MoNi₂Al (Fm3̄m) by DFT (r2SCAN) -> conventional cell volume (Z = 4) 201.4 Å³
HgGeSe (P3m1) by DFT-PBEsol -> unit cell volume (Z = 1) 69.39 Å³, volume per atom 23.13 Å³
BeHgZnSe₃ (Imm2) by PBEsol+D3 -> unit cell volume 261.2 Å³, number of atoms in the cell 12
In₅AlP₄Sb₂ (Pm) by PET-OMAD-S (machine-learned potential) -> cell volume V 328.2 Å³, number of atoms in the cell 12